| Crystal | Space group | Functional | Result |
|---|---|---|---|
| PdPtS2 | I4122 | r²SCAN | volume of the conventional unit cell 300.1 Å³; number of atoms in the cell 16; volume per atom 18.75 Å³ |
| tetragonal Ba5In4Mg4 | I4/m | r²SCAN | volume of the conventional unit cell (Z = 2) 922.7 Å³ |
| tetragonal AgGaPt2 | P4/mmm | PBEsol | volume of the conventional unit cell 60.33 Å³; number of formula units Z 1 |
| BiC3N3H6S6 | P-1 | r2SCAN+rVV10 | volume of the conventional unit cell 573.0 Å³; number of formula units Z 2; volume per atom 15.08 Å³ |
| orthorhombic B4CeTi | Cmmm | r²SCAN | volume of the conventional unit cell (24 atoms) 262.8 Å³ |
| trigonal GeSi5 | P3m1 | GFN1-xTB (tight binding) | volume of the conventional unit cell 133.9 Å³; number of atoms in the cell 6 |
| rhombohedral BiCs2I6In | R3 | PBEsol | volume of the conventional unit cell (hexagonal axes, Z = 3) 1410 Å³ |
| orthorhombic Au3BaTl3 | Pmmn | HSE06 | volume of the conventional unit cell 369.3 Å³; number of formula units Z 2 |
| cubic RhW3 | Fm-3m | PBEsol | volume of the conventional unit cell (16 atoms) 244.7 Å³ |
| In5Al3Sb8 | R3m | PBEsol | volume of the conventional unit cell (hexagonal axes) 1560 Å³; number of formula units Z 3 |
| orthorhombic Hf2O8SnV | Cmm2 | PBEsol | volume of the conventional unit cell 281.0 Å³; number of formula units Z 2 |
| monoclinic C2HgN2Se2 | P21/c | vdW-DF3-opt2 | volume of the conventional unit cell (Z = 2) 297.3 Å³; volume per atom 21.23 Å³ |
| monoclinic SSc2Se3Sn | Cm | PET-OMat-S (machine-learned potential) | volume of the conventional unit cell 368.3 Å³; number of formula units Z 2 |
| monoclinic C12H12N6O2 | P21/c | r2SCAN+rVV10 | volume of the conventional unit cell 581.8 Å³; number of atoms in the cell 64 |
| Zn2SnGeP4 | Pm | PET-OMAD-S (machine-learned potential) | volume of the conventional unit cell (8 atoms) 168.0 Å³; volume per atom 21.00 Å³ |
| tetragonal AlNbPd2 | P4/mmm | r²SCAN | volume of the conventional unit cell 60.36 Å³; number of formula units Z 1; volume per atom 15.09 Å³ |
| Cs3K2AgSb2 | R-3m | PET-MAD-S 1.6+D3(BJ) (machine-learned potential) | volume of the conventional unit cell (hexagonal axes, 24 atoms) 962.0 Å³ |
| monoclinic AgBaF6 | C2/m | r²SCAN | volume of the conventional unit cell 236.9 Å³; number of atoms in the cell 16 |
| V2MoTe2Se4 | P3m1 | r2SCAN+rVV10 | volume of the conventional unit cell (9 atoms) 206.5 Å³; volume per atom 22.95 Å³ |
| hexagonal AlGa2N3 | P63mc | r²SCAN | volume of the conventional unit cell 132.7 Å³; number of formula units Z 2 |
| trigonal PtSn2Te6 | P-3m1 | vdW-DF-C09 | volume of the conventional unit cell (Z = 1) 258.5 Å³; volume per atom 28.73 Å³ |
| ZrTiN2 | Pmmn | PET-MAD-S 1.6 (machine-learned potential) | volume of the conventional unit cell 87.34 Å³; number of atoms in the cell 8; volume per atom 10.92 Å³ |
| GeSi3 | Cmcm | PBE | volume of the conventional unit cell 340.3 Å³; number of formula units Z 4; volume per atom 21.27 Å³ |
| monoclinic C3H5AuFN | P21/m | SevenNet-l3i5+D3(BJ) (machine-learned potential) | volume of the conventional unit cell (22 atoms) 225.0 Å³ |
| orthorhombic Hf2Ni3P3 | Pnma | r²SCAN | volume of the conventional unit cell 436.5 Å³; number of atoms in the cell 32 |
| orthorhombic Rh5W | Amm2 | r²SCAN | volume of the conventional unit cell 168.1 Å³; number of atoms in the cell 12 |
| rock-salt ScP | Fm-3m | CHGNet 0.3.0 (machine-learned potential) | volume of the conventional unit cell 151.9 Å³; number of formula units Z 4; volume per atom 18.98 Å³ |
| orthorhombic O3PbRb4 | Pbca | r²SCAN | volume of the conventional unit cell (64 atoms) 1601 Å³ |
| La4Zn2O | I4/mmm | r2SCAN+rVV10 | volume of the conventional unit cell (Z = 2) 372.4 Å³ |
| rock-salt vanadium(III) nitride | - | r²SCAN | volume of the conventional unit cell (Z = 4) 69.25 Å³ |
| rhombohedral AlCuS2 | R-3m | HSE06 | volume of the conventional unit cell (hexagonal axes) 223.1 Å³; number of formula units Z 3; volume per atom 18.59 Å³ |
| LaIrSi | P213 | r²SCAN | volume of the conventional unit cell 263.4 Å³; number of formula units Z 4; volume per atom 21.95 Å³ |